When orthorhombic LaYS3 (Pnma, #62) (at 600 K) is calculated with r2SCAN+rVV10, the cubic forces at classical thermal displacements percent of harmonic is 25, the four phonon percent of heat carrying phonons scattering is 28 and the tunnelling percent of conductivity is 42.
When triclinic Mn2IrS6 (P-1, #2) is calculated with r2SCAN+rVV10, the elastic constant (C44) is 34.0 GPa, the elastic constant (C55) is 41.6 GPa, the elastic constant (C66) is 21.6 GPa, the elastic constant (C14) is 10.7 GPa, the elastic constant (C15) is -0.1 GPa and the elastic constant (C16) is 0.1 GPa.
We ran r2SCAN+rVV10 on rhombohedral FrPaBr6 (R-3m, #166) and found that its gap slope with pressure is -34.3 meV/GPa, its theoretical gap slope with log volume is 0.41 eV, its theoretical least direct gap slope with log volume is 0.41 eV and its hydrostatic bulk modulus is 11.9 GPa.
We ran MGGAC on Ga substituting for Zn (site 1 of 2) in MgZnO2 (Pmma) (1 in 8) and found that its theoretical widest gap near the Fermi level is 3.127 eV and its theoretical gap between filled and empty levels is 0.000 eV. Experimentally, Mg0.5Zn0.5O (alloy) has a band gap of 4.5 eV (film, metastable solid solution).
When the (011) surface plane of orthorhombic Mn9FeZnAl4B10 (Amm2, #38) is calculated with DFT (r2SCAN), the surface energy is 2.4 J/m2.
We ran r2SCAN+rVV10 on orthorhombic Cs2Hg2TeS2 (Amm2, #38) and found that its density is 4.78 g/cm³, its energy above competing phases is 95 meV/atom and its cohesive energy is 2.40 eV/atom.
When Sr9As4S15 (R3m) is calculated with DFT (r2SCAN) (remark: signs depend on the cell's orientation), the second-harmonic coefficient (d33) is -28.7 pm/V, the second-harmonic coefficient (d31) is -3.75 pm/V and the second-harmonic coefficient (d22) is 0.77 pm/V.
We ran r2SCAN + SOC on hole transport in monoclinic Mg(H2PO4)2·2H2O (P2_1/c, #14) (remark: The holes are so heavy that they may hop rather than move in bands, which the calculation assumes) and found that its Seebeck coefficient at 600 K (doping 1e+18 per cm³) is 830 μV/K, its Seebeck coefficient at 600 K (doping 1e+19 per cm³) is 632 μV/K, its Seebeck coefficient at 600 K (doping 1e+20 per cm³) is 433 μV/K and its Seebeck coefficient at 600 K (doping 1e+21 per cm³) is 232 μV/K.